glassy As$_{45}$Se$_{55}$
functional: r2SCAN+rVV10
remark: a learned potential made the glass
c$_{v}$ (harmonic, 500 K): 0.317 J g⁻¹ K⁻¹
c$_{v}$ (harmonic, 600 K): 0.319 J g⁻¹ K⁻¹

glassy (ZnO)$_{0.839}$(In$_{2}$O$_{3}$)$_{0.075}$(SnO$_{2}$)$_{0.086}$
functional: r2SCAN+rVV10
remark: a learned potential made the glass
c$_{v}$ (harmonic, 500 K): 0.518 J g⁻¹ K⁻¹
c$_{v}$ (harmonic, 600 K): 0.531 J g⁻¹ K⁻¹

glassy (Al$_{2}$O$_{3}$)$_{0.242}$(HfO$_{2}$)$_{0.46}$(MgO)$_{0.298}$
functional: r2SCAN+rVV10
remark: a learned potential made the glass
c$_{v}$ (harmonic, 100 K): 0.149 J g⁻¹ K⁻¹
c$_{v}$ (harmonic, 150 K): 0.241 J g⁻¹ K⁻¹
c$_{v}$ (harmonic, 200 K): 0.318 J g⁻¹ K⁻¹
c$_{v}$ (harmonic, 250 K): 0.378 J g⁻¹ K⁻¹
c$_{v}$ (harmonic, 300 K): 0.423 J g⁻¹ K⁻¹
c$_{v}$ (harmonic, 400 K): 0.483 J g⁻¹ K⁻¹

glassy Hf$_{0.87}$Zr$_{0.13}$O$_{1.825}$N$_{0.117}$
functional: r2SCAN+rVV10
remark: a learned potential made the glass
c$_{v}$ (harmonic, 100 K): 0.118 J g⁻¹ K⁻¹
c$_{v}$ (harmonic, 150 K): 0.176 J g⁻¹ K⁻¹
c$_{v}$ (harmonic, 200 K): 0.221 J g⁻¹ K⁻¹
c$_{v}$ (harmonic, 250 K): 0.256 J g⁻¹ K⁻¹
c$_{v}$ (harmonic, 300 K): 0.281 J g⁻¹ K⁻¹
c$_{v}$ (harmonic, 400 K): 0.313 J g⁻¹ K⁻¹